Calculated properties

Mg₂Rh₃Ga in Cmmm by r2SCAN meta-GGA → convex hull distance ΔE_hull 6 meV atom⁻¹, E_coh 4.41 eV per atom, electronic DOS g(EF) 0.34 per eV per atom, unenhanced Sommerfeld coefficient γ 4.86 mJ/(mol K²), crystallographic density Dx 8.32 g cm⁻³
Ti₅Al₂Sn in I4/mmm by r2SCAN meta-GGA → convex hull distance ΔE_hull 12 meV atom⁻¹, E_coh 4.61 eV per atom, electronic DOS g(EF) 0.71 per eV per atom, unenhanced Sommerfeld coefficient γ 13.28 mJ/(mol K²), crystallographic density Dx 5.03 g cm⁻³, spin-orbit-corrected formation energy per atom -0.382 eV per atom
Ag₂Au₆Sb in C2/m by r2SCAN meta-GGA → convex hull distance ΔE_hull 109 meV atom⁻¹, E_coh 3.15 eV per atom, electronic DOS g(EF) 0.34 per eV per atom, unenhanced Sommerfeld coefficient γ 7.29 mJ/(mol K²), crystallographic density Dx 14.97 g cm⁻³, spin-orbit-corrected formation energy per atom 0.056 eV per atom
Ca₃Mg₇Ir₄ in C2/m by r2SCAN meta-GGA → convex hull distance ΔE_hull 69 meV atom⁻¹, E_coh 3.67 eV per atom, electronic DOS g(EF) 0.28 per eV per atom, unenhanced Sommerfeld coefficient γ 9.2 mJ/(mol K²), crystallographic density Dx 6.08 g cm⁻³, spin-orbit-corrected formation energy per atom -0.302 eV per atom
ZrNiZnIn in F-43m by r2SCAN meta-GGA → convex hull distance ΔE_hull 81 meV atom⁻¹, E_coh 3.89 eV per atom, electronic DOS g(EF) 0.37 per eV per atom, unenhanced Sommerfeld coefficient γ 3.48 mJ/(mol K²), crystallographic density Dx 8.34 g cm⁻³
Cs2Ce4Cu4S9 in C2/m by r2SCAN meta-GGA → convex hull distance ΔE_hull 35 meV atom⁻¹, E_coh 4.76 eV per atom, electronic DOS g(EF) 0.20 per eV per atom, unenhanced Sommerfeld coefficient γ 8.9 mJ/(mol K²), crystallographic density Dx 4.83 g cm⁻³
CsUZrTe5 in Pmma by r2SCAN+rVV10 → convex hull distance ΔE_hull 0.0 meV atom⁻¹, E_coh 4.25 eV per atom, electronic DOS g(EF) 0.32 per eV per atom, unenhanced Sommerfeld coefficient γ 6.08 mJ/(mol K²), crystallographic density Dx 6.53 g cm⁻³, spin-orbit-corrected formation energy per atom -1.087 eV per atom
Sc2ZrIr3 in P4/mmm by r2SCAN meta-GGA → convex hull distance ΔE_hull 32 meV atom⁻¹, E_coh 6.89 eV per atom, electronic DOS g(EF) 0.39 per eV per atom, unenhanced Sommerfeld coefficient γ 5.58 mJ/(mol K²), crystallographic density Dx 12.33 g cm⁻³, spin-orbit-corrected formation energy per atom -1.022 eV per atom
Pd₉Pt₂Au in P4/mmm by r2SCAN meta-GGA → convex hull distance ΔE_hull 7 meV atom⁻¹, E_coh 4.34 eV per atom, electronic DOS g(EF) 1.58 per eV per atom, unenhanced Sommerfeld coefficient γ 44.6 mJ/(mol K²), crystallographic density Dx 14.07 g cm⁻³, spin-orbit-corrected formation energy per atom -0.037 eV per atom
Zr₅TaSb₂ in I4/mcm by r2SCAN meta-GGA → convex hull distance ΔE_hull 34 meV atom⁻¹, E_coh 5.72 eV per atom, electronic DOS g(EF) 0.90 per eV per atom, unenhanced Sommerfeld coefficient γ 16.96 mJ/(mol K²), crystallographic density Dx 8.18 g cm⁻³, spin-orbit-corrected formation energy per atom -0.540 eV per atom
Cr₄GaSnN₂ in P-6m2 by r2SCAN meta-GGA → convex hull distance ΔE_hull 140 meV atom⁻¹, E_coh 4.03 eV per atom, electronic DOS g(EF) 0.23 per eV per atom, unenhanced Sommerfeld coefficient γ 4.40 mJ/(mol K²), crystallographic density Dx 6.91 g cm⁻³, spin-orbit-corrected formation energy per atom -0.325 eV per atom
Sr₂CaRh₄Sb₃ in P-4m2 by r2SCAN meta-GGA → convex hull distance ΔE_hull 23 meV atom⁻¹, E_coh 4.29 eV per atom, electronic DOS g(EF) 0.65 per eV per atom, unenhanced Sommerfeld coefficient γ 15.4 mJ/(mol K²), crystallographic density Dx 7.37 g cm⁻³, spin-orbit-corrected formation energy per atom -0.777 eV per atom
beta-Cr₃Al₉Si by r2SCAN meta-GGA → convex hull distance ΔE_hull 45 meV atom⁻¹, E_coh 3.79 eV per atom, electronic DOS g(EF) 0.34 per eV per atom, unenhanced Sommerfeld coefficient γ 10.4 mJ/(mol K²), crystallographic density Dx 3.72 g cm⁻³
ScMgNiRh in P4mm by r2SCAN meta-GGA → convex hull distance ΔE_hull 65 meV atom⁻¹, E_coh 4.53 eV per atom, electronic DOS g(EF) 0.30 per eV per atom, unenhanced Sommerfeld coefficient γ 2.80 mJ/(mol K²), crystallographic density Dx 6.32 g cm⁻³
ScFe3B4 in Cmcm by r2SCAN meta-GGA → convex hull distance ΔE_hull 205 meV atom⁻¹, E_coh 5.66 eV per atom, electronic DOS g(EF) 0.29 per eV per atom, unenhanced Sommerfeld coefficient γ 5.44 mJ/(mol K²), crystallographic density Dx 5.93 g cm⁻³
Sr₂MgAu₂ in Immm by r2SCAN meta-GGA → convex hull distance ΔE_hull 38 meV atom⁻¹, E_coh 3.10 eV per atom, electronic DOS g(EF) 0.45 per eV per atom, unenhanced Sommerfeld coefficient γ 5.30 mJ/(mol K²), crystallographic density Dx 7.09 g cm⁻³, spin-orbit-corrected formation energy per atom -0.672 eV per atom
Y₃RhIn₃Ge₂ in P-62m by r2SCAN meta-GGA → convex hull distance ΔE_hull 0.0 meV atom⁻¹, E_coh 4.48 eV per atom, electronic DOS g(EF) 0.25 per eV per atom, unenhanced Sommerfeld coefficient γ 5.31 mJ/(mol K²), crystallographic density Dx 7.24 g cm⁻³
Ni₂AlSi₃ in C222₁ by r2SCAN meta-GGA → convex hull distance ΔE_hull 59 meV atom⁻¹, E_coh 4.90 eV per atom, electronic DOS g(EF) 0.16 per eV per atom, unenhanced Sommerfeld coefficient γ 2.28 mJ/(mol K²), crystallographic density Dx 4.90 g cm⁻³
CrPd₆Cu in P4/mmm by r2SCAN meta-GGA → convex hull distance ΔE_hull 5 meV atom⁻¹, E_coh 4.11 eV per atom, electronic DOS g(EF) 1.24 per eV per atom, unenhanced Sommerfeld coefficient γ 23.36 mJ/(mol K²), crystallographic density Dx 10.84 g cm⁻³
Zr2TaNi in P4/mmm by r2SCAN meta-GGA → convex hull distance ΔE_hull 129 meV atom⁻¹, E_coh 6.10 eV per atom, electronic DOS g(EF) 0.74 per eV per atom, unenhanced Sommerfeld coefficient γ 7.00 mJ/(mol K²), crystallographic density Dx 9.51 g cm⁻³, spin-orbit-corrected formation energy per atom -0.107 eV per atom
Rb₃Ag₂PuCl₉ in C2/m by r2SCAN+U → convex hull distance ΔE_hull 29 meV atom⁻¹, electronic DOS g(EF) 0.39 per eV per atom, unenhanced Sommerfeld coefficient γ 13.8 mJ/(mol K²), crystallographic density Dx 3.85 g cm⁻³, DOS(EF) (with SOC) 0.37 per eV per atom
NiSbSe₄ in P2/m by r2SCAN+rVV10 → convex hull distance ΔE_hull 83 meV atom⁻¹, E_coh 3.30 eV per atom, electronic DOS g(EF) 0.33 per eV per atom, unenhanced Sommerfeld coefficient γ 4.62 mJ/(mol K²), crystallographic density Dx 6.01 g cm⁻³, spin-orbit-corrected formation energy per atom -0.208 eV per atom
Ni₂CoAl in I4/mmm by r2SCAN meta-GGA → convex hull distance ΔE_hull 80 meV atom⁻¹, E_coh 4.71 eV per atom, electronic DOS g(EF) 0.40 per eV per atom, unenhanced Sommerfeld coefficient γ 3.80 mJ/(mol K²), crystallographic density Dx 7.57 g cm⁻³
ordered Zr₀.₇₅Ti₀.₂₅Mn₂ in P1 by r2SCAN meta-GGA → convex hull distance ΔE_hull 25 meV atom⁻¹, E_coh 4.10 eV per atom, electronic DOS g(EF) 0.80 per eV per atom, unenhanced Sommerfeld coefficient γ 5.70 mJ/(mol K²), crystallographic density Dx 6.56 g cm⁻³
YPd₄In₃ in P4/mmm by r2SCAN meta-GGA → convex hull distance ΔE_hull 33 meV atom⁻¹, E_coh 4.17 eV per atom, electronic DOS g(EF) 0.41 per eV per atom, unenhanced Sommerfeld coefficient γ 7.76 mJ/(mol K²), crystallographic density Dx 9.70 g cm⁻³
MgCo₆GaC₂ in Fm-3m by r2SCAN meta-GGA → convex hull distance ΔE_hull 100 meV atom⁻¹, E_coh 4.78 eV per atom, electronic DOS g(EF) 0.34 per eV per atom, unenhanced Sommerfeld coefficient γ 7.9 mJ/(mol K²), crystallographic density Dx 7.44 g cm⁻³
ScHf₂Sb in Cmcm by r2SCAN meta-GGA → convex hull distance ΔE_hull 0.0 meV atom⁻¹, E_coh 5.43 eV per atom, electronic DOS g(EF) 0.76 per eV per atom, unenhanced Sommerfeld coefficient γ 7.12 mJ/(mol K²), crystallographic density Dx 9.47 g cm⁻³, spin-orbit-corrected formation energy per atom -0.599 eV per atom
CrMnInC in P-3m1 by r2SCAN meta-GGA → convex hull distance ΔE_hull 12 meV atom⁻¹, E_coh 4.22 eV per atom, electronic DOS g(EF) 0.29 per eV per atom, unenhanced Sommerfeld coefficient γ 2.80 mJ/(mol K²), crystallographic density Dx 7.26 g cm⁻³
YAu4Bi in F-43m by r2SCAN meta-GGA → convex hull distance ΔE_hull 89 meV atom⁻¹, E_coh 3.78 eV per atom, electronic DOS g(EF) 0.13 per eV per atom, unenhanced Sommerfeld coefficient γ 1.80 mJ/(mol K²), crystallographic density Dx 14.19 g cm⁻³, spin-orbit-corrected formation energy per atom -0.428 eV per atom
Zr₂Fe₃Ni in P6₃/mmc by r2SCAN meta-GGA → convex hull distance ΔE_hull 61 meV atom⁻¹, E_coh 5.20 eV per atom, electronic DOS g(EF) 0.61 per eV per atom, unenhanced Sommerfeld coefficient γ 8.58 mJ/(mol K²), crystallographic density Dx 7.77 g cm⁻³
CaIrIn₂Al₂ in Pmma by r2SCAN meta-GGA → convex hull distance ΔE_hull 115 meV atom⁻¹, E_coh 4.15 eV per atom, electronic DOS g(EF) 0.20 per eV per atom, unenhanced Sommerfeld coefficient γ 2.82 mJ/(mol K²), crystallographic density Dx 6.92 g cm⁻³, spin-orbit-corrected formation energy per atom -0.616 eV per atom
TiV₂Al₂ in P4/mbm by r2SCAN meta-GGA → convex hull distance ΔE_hull 174 meV atom⁻¹, E_coh 4.43 eV per atom, electronic DOS g(EF) 0.60 per eV per atom, unenhanced Sommerfeld coefficient γ 7.10 mJ/(mol K²), crystallographic density Dx 4.39 g cm⁻³